When fluorine on the oxygen site (F_O) in trigonal ordered Ge₀.₅Si₀.₅O₂ (space group No. 152) (6c site (0.13, 0.72, 0.79)) is calculated with hybrid DFT (HSE06), the transition level above valence band (+1/0) is 4.35 eV, the transition level below conduction band (+1/0) is 2.16 eV, the transition level above valence band (0/-1) is 4.52 eV and the transition level below conduction band (0/-1) is 1.98 eV.
When arsenic on the germanium site (As_Ge) in cubic NbRhGe (space group No. 216) is calculated with r2SCAN with HSE06 band edges (remark: further charges may be stable), the transition level above valence band (+1/0) is 1.34 eV and the transition level below conduction band (+1/0) is 0.00 eV.
We ran r2SCAN with HSE06 band edges on selenium on the phosphorus site (Se_P) in β-CdP₂ (8b site (0.02, 0.02, 0.63)) (remark: further charges may be stable) and found that its transition level above valence band (+1/-1) is 1.57 eV and its transition level below conduction band (+1/-1) is 0.57 eV.
We ran DFT (r2SCAN) on a platinum–zinc defect pair (Pt_Si–Zn_Si) in diamond cubic Si (remark: at or just beyond a band edge in HSE06) and found that its transition level above valence band (-1/-2) is 1.05 eV.
When ruthenium on the carbon site (Ru_C) in zinc-blende SiC is calculated with hybrid DFT (HSE06), the transition level above valence band (+2/+1) is 0.61 eV, the transition level below conduction band (+2/+1) is 1.62 eV, the transition level above valence band (+1/0) is 0.93 eV and the transition level below conduction band (+1/0) is 1.30 eV.
When an oxygen vacancy (V_O) in double perovskite Ca₂MgWO₆ (at (0.26, 0.72, 0.45) on a 4e lattice site) is calculated with r2SCAN with HSE06 band edges (remark: further charges may be stable), the transition level above valence band (+2/+1) is 3.65 eV, the transition level below conduction band (+2/+1) is 1.20 eV, the transition level above valence band (+1/0) is 4.24 eV and the transition level below conduction band (+1/0) is 0.61 eV.
When magnesium on the yttrium site (Mg_Y) in X1 phase Y₂SiO₅ (at (0.03, 0.13, 0.23) on a 4e lattice site) is calculated with hybrid DFT (HSE06), the transition level above valence band (+2/+1) is 0.73 eV, the transition level below conduction band (+2/+1) is 5.79 eV, the transition level above valence band (+1/-1) is 1.02 eV and the transition level below conduction band (+1/-1) is 5.50 eV.
When silicon on the phosphorus site (Si_P) in monoclinic RhSbP (space group No. 14) is calculated with hybrid DFT (HSE06), the transition level above valence band (0/-1) is 0.00 eV and the transition level below conduction band (0/-1) is 0.73 eV.
We ran r2SCAN+rVV10 with HSE06 band edges on selenium on the bromine site (Se_Br) in tetragonal ThNBr (space group No. 129) (remark: further charges may be stable) and found that its transition level above valence band (0/-1) is 0.83 eV and its transition level below conduction band (0/-1) is 2.80 eV.
We ran r2SCAN+rVV10 with HSE06 band edges on oxygen on the phosphorus site (O_P) in hexagonal SrIn₂P₂ (space group No. 194) and found that its transition level above valence band (-1/-3) is 0.95 eV and its transition level below conduction band (-1/-3) is 0.07 eV.
When a nitrogen–lithium defect pair (N_O–Liᵢ) in monoclinic HfO₂ (space group No. 14) is calculated with hybrid DFT (HSE06) (remark: N_O–Li_i(+6) may not be converged; N_O–Li_i(+5) may not be converged), the transition level above valence band (+6/+5) is 0.59 eV and the transition level below conduction band (+6/+5) is 5.10 eV.
We ran r2SCAN with HSE06 band edges on P on Si's site in LiAlSi2O6 (space group C2/c) and found that its transition level above valence band (+1/-1) is 5.73 eV and its transition level below conduction band (+1/-1) is 1.81 eV.
We ran r2SCAN with HSE06 band edges on a tin antisite on the magnesium site (Sn_Mg) in dolomite-type MgSn(BO₃)₂ (remark: further charges may be stable) and found that its transition level above valence band (+2/0) is 4.01 eV and its transition level below conduction band (+2/0) is 1.83 eV.
When a carbon–nitrogen defect pair (C_Al–N_O) in alpha-Al₂O₃ is calculated with PBE0 (remark: C_Al–N_O(-4) has rearranged away from the named sites; C_Al–N_O(-4) may not be converged; C_Al–N_O(-6) can rearrange into a lower defect; C_Al–N_O(-6) has rearranged away from the named sites; some electrons of C_Al–N_O(-6) may be the host's own; C_Al–N_O(-6) may not be converged; the host may rearrange around C_Al–N_O(-6); the host may rearrange around C_Al–N_O(-4)), the transition level above valence band (-4/-6) is 8.31 eV.
When hydrogen in an interstitial position (Hᵢ) in triclinic BaP₈ (space group No. 2) is calculated with r2SCAN with HSE06 band edges, the transition level above valence band (+1/-1) is 1.00 eV and the transition level below conduction band (+1/-1) is 0.44 eV.
When niobium on the zirconium site (Nb_Zr) in monoclinic Ca₂Zr₃O₈ (space group No. 12) (4h site at (0, 0.26, 0.5)) is calculated with hybrid DFT (HSE06), the transition level above valence band (+1/0) is 4.11 eV, the transition level below conduction band (+1/0) is 1.29 eV, the transition level above valence band (0/-1) is 4.78 eV and the transition level below conduction band (0/-1) is 0.62 eV.